Computed values

Compound	Symmetry	Case	Theory	Remark	Result
Bi$_{2}$MgMnSe$_{4}$Br$_{2}$	C2/m	-	HSE06 hybrid DFT	-	calculated minimum direct energy gap 2.04 eV; calculated band gap including spin-orbit coupling 1.50 eV
Zr4CN3	Pmmm	-	DFT (PBEsol)	without LO-TO splitting	highest optical phonon frequency at Γ 582 1/cm
1L-MoSi$_{2}$N$_{4}$ supported on NbSe$_{2}$	-	-	r2SCAN+rVV10	-	unrelaxed work of separation W$_{sep}$ 0.305 J/m²; interlayer spacing at the contact 3.36 Å; work function Φ of the contact 5.79 eV; vacuum-level shift ΔE$_{vac}$ upon sheet adsorption -0.378 eV
nickel platinum telluride NiPt$_{2}$Te$_{6}$	R$\bar{3}$	-	DFT (PBEsol)	-	calculated energy band gap 0.00 eV
CsZr2Ti3NbO13	P-1	-	r2SCANh	-	calculated energy band gap 4.55 eV
Y3Pd2Si3	Cmcm	dilute Fe solute	r2SCAN meta-GGA	it replaces Pd	enthalpy of solution at saturation 0.19 eV; volume change ΔV -2.7 Å³ per solute atom; μ$_{solute}$ 2.5 Bohr magnetons
BaCa(CO3)2	P321	-	DD-r2SCANH with spin-orbit coupling	-	offset of the lowest direct gap above the band gap computed with DD-r²SCANH 0.00 eV
Ta-Pt compound Ta$_{5}$Pt	C2/m	-	r2SCAN meta-GGA	-	lowest q = 0 optical phonon frequency ν$_{opt}$ (minus sign if imaginary) 100.1 1/cm
Ta3Mo12Co	Pm-3m	double counting: fixed, bands: r2scan, kelvin: 600	r2SCAN+DMFT at 600 K with a fixed double counting	-	magnetic-ion contribution to the states at the poorer edge of the DMFT gap (0 if there is no gap or a wide band sets it) 0.00 %
Sr$_{2}$CaBN$_{3}$	P4/mmm	neutral B vacancy (V$_\text{B}$), B-rich	r2SCAN meta-GGA	-	formation energy before relaxation 7.42 eV; net moment change 1 Bohr magnetons
Pd-Ag-Al compound Pd$_{2}$Ag$_{2}$Al	I4/mmm	-	PET-MAD-S 1.6 (machine-learned potential)	-	Hill shear modulus 44.01 GPa; aggregate Young's modulus Y (VRH) 116.9 GPa; elastic stiffness coefficient c$_{11}$ 168.2 GPa; elastic stiffness coefficient c$_{12}$ 72.57 GPa; elastic stiffness coefficient c$_{13}$ 98.45 GPa; elastic stiffness coefficient c$_{33}$ 143.3 GPa
Rb$_{2}$ThTeO$_{6}$	Fm$\bar{3}$m	-	r2SCAN shifted to the HSE06 gap	-	n(0) 1.88; ε$_{inf}$ 3.53; refractive index at 589 nm 1.91; Abbe number V$_{d}$ 45; E$_{onset}$ (direct absorption, α = 1/μm) 5.46 eV; calculated onset–gap separation (E$_{onset}$ − E$_{gap}$) 0.64 eV
Pb$_{6}$CdSTe$_{6}$	R3m	ε$_{biax}$ = +0.75% in the (0001) plane	MACE-MPA-0 (machine-learned potential)	-	strain energy E$_{s}$ 0.680 meV/atom; average in-plane stress (σ$_{xx}$ + σ$_{yy}$)/2 (tensile > 0) 0.436 GPa
zinc indium vanadium oxide ZnIn$_{2}$VO$_{6}$	P1	-	r2SCAN+U	-	Curie point T$_{c}$ 9.7 K; mean-field ordering temperature 13 K; Weiss constant θ 13 K; magnon energy bandwidth 10 meV; stiffness constant D in the magnon dispersion E = Dq² 29 meV Å²; exchange stiffness coefficient 0.10 pJ/m
CsSbS$_{2}$ (100) surface	P2$_{1}$/c	terminated by Cs over S	r2SCAN+rVV10	-	surface energy per unit area 0.26 J/m²
Zr-Pt compound Zr$_{4}$Pt	I4/mmm	-	r2SCAN meta-GGA	-	imaginary part of the dielectric constant due to interband transitions at 3 eV 14; imaginary part of the dielectric constant due to interband transitions at 5 eV 13